Ti3WSe5TeS2 [P3m1] / rVV10 / unit cell volume (Z = 1) 268.5 Å³
SrAuAl3 intermetallic [I4mm] / DFT-LDA / unit cell volume 205.2 Å³ / number of formula units Z 2
Ga3AlPBi3 [Pmm2] / r2SCAN meta-GGA / volume of the unit cell (Z = 1) 229.8 Å³
Rb2Ga2As2O [C2/m] / LAK / unit cell volume (14 atoms) 353.5 Å³
Hf2GeSiO8 [P-4m2] / DFT (PBEsol) / cell volume (12 atoms) 140.8 Å³
Sr5Zn6 intermetallic [Cmmm] / r2SCAN meta-GGA / cell volume V 653.4 Å³ / number of atoms in the cell 22
Si2GeO6 [C2] / DFT (PBE) / cell volume V 245.8 Å³ / number of formula units Z 2
Zn5Se4Te [R3m] / DFT (PBEsol) / cell volume (hexagonal axes) 702.9 Å³ / number of atoms in the cell 30